Crystal & Symmetry & Functional & Result \\
\hline
NaBaZrBiO₆ & F-43m & SevenNet-0 (machine-learned potential) & unit cell volume (Z = 4) 602.3 Å³ \\
C₇Si & P-4m2 & DFT-r2SCAN & unit-cell volume 53.97 Å³; number of formula units Z 1 \\
K₃Mg₃Mn₂Zn₇SbP₈ & Cm & DFT-r2SCAN & unit-cell volume 1029 Å³; number of atoms in the cell 48; volume per atom 21.44 Å³ \\
RuCo₃Ni₃ & I4mm & DFT-PBEsol & unit cell volume 152.1 Å³; number of formula units Z 2 \\
W₂S₃Se & P3m1 & GFN1-xTB (tight binding) & unit-cell volume 209.1 Å³; number of formula units Z 2 \\
HfZr₅O₆ & P-62m & optB86b-vdW & unit cell volume (12 atoms) 153.4 Å³ \\
UPdAs₂ & P4/nmm & MACE-MPA-0 (machine-learned potential) & volume of the unit cell 155.0 Å³; number of atoms in the cell 8 \\
Bi2Fe4O9 & Pbam & DFT-r2SCAN & unit cell volume (Z = 2) 406.5 Å³ \\
reidite (ZrSiO₄) & I4₁/a & MACE-MPA-0 (machine-learned potential) & unit cell volume (Z = 4) 246.2 Å³ \\
CsNb₂VO₈ & P-3 & PBE+U & cell volume (Z = 1) 240.7 Å³; volume per atom 20.06 Å³ \\
Ca₃CrFeO₆ & R-3c & PBE+U & unit cell volume (hexagonal axes) 794.6 Å³; number of formula units Z 6; volume per atom 12.04 Å³ \\
MgLi₂SiSe₄ & I-42m & PET-OMat-S (machine-learned potential) & volume of the conventional unit cell 383.0 Å³; number of formula units Z 2 \\
beta-UO3 & P21 & r2SCAN+D4 & unit-cell volume 609.2 Å³; number of atoms in the cell 40 \\
Ca₂MgTcO₆ & P2₁/c & DFT-r2SCAN & unit cell volume (20 atoms) 227.8 Å³; volume per atom 11.39 Å³ \\
AgZnCdAlS₄ & I-4 & DFT-HSE06 & cell volume V 351.0 Å³; number of atoms in the cell 16 \\
Ti2Co4GaAl & P4/mmm & DFT-r2SCAN & cell volume 98.35 Å³; number of formula units Z 1 \\
Zn₄SSe₂Te & Pmm2 & DFT-r2SCAN & volume of the unit cell 186.2 Å³; number of formula units Z 1 \\
Cd₃ZnN & Pm-3m & BLYP & cell volume 101.0 Å³; number of atoms in the cell 5; volume per atom 20.20 Å³ \\
Pt₃CdO₆ & Cmmm & DFT-PBEsol & cell volume V 232.5 Å³; number of formula units Z 2 \\
K₂PdAs₂ & Cmcm & DFT-PBE & unit cell volume (Z = 4) 581.0 Å³; volume per atom 29.05 Å³ \\
Be₂Cd₂STe₃ & Pmm2 & MS-PBEl & unit cell volume 210.2 Å³; number of formula units Z 1; volume per atom 26.27 Å³ \\
YInSc₈Ga₂N₁₂ & C2/m & PET-MAD-S 1.6 (machine-learned potential) & unit cell volume (Z = 2) 549.4 Å³; volume per atom 11.45 Å³ \\
Ta₆O₁₃ & C2/m & DFT-PBE & conventional cell volume (Z = 2) 522.5 Å³ \\
Cu3Au-type Sc₃In & - & DFT (LDA) & conventional cell volume (Z = 1) 84.69 Å³; volume per atom 21.17 Å³ \\
In4AlAs3PSb & P1 & PBEsol+D3 & unit cell volume (10 atoms) 274.4 Å³; volume per atom 27.44 Å³ \\
Mg3Sb2Se6 & C2/m & DFT-r2SCAN & unit cell volume (Z = 2) 544.9 Å³; volume per atom 24.77 Å³ \\
Au₇Pb & Fm-3m & r2SCAN+rVV10 & unit-cell volume 591.9 Å³; number of atoms in the cell 32 \\
ordered Cd₀.₇₅Zn₀.₂₅Te₀.₅S₀.₅ & Cmm2 & DFT-r2SCAN & cell volume V 450.9 Å³; number of atoms in the cell 16 \\
Pd3Te & I4/mmm & DFT-r2SCAN & volume of the conventional unit cell 314.7 Å³; number of atoms in the cell 16 \\
LaAlF6 & Fm-3m & DFT-r2SCAN & cell volume (Z = 4) 567.7 Å³ \\
ZnSiN₂ & R-3m & PET-OMat-S (machine-learned potential) & cell volume (hexagonal axes) 105.5 Å³; number of formula units Z 3; volume per atom 8.794 Å³ \\
PdNi & Pmmn & PET-OMat-S (machine-learned potential) & conventional cell volume (Z = 2) 52.80 Å³ \\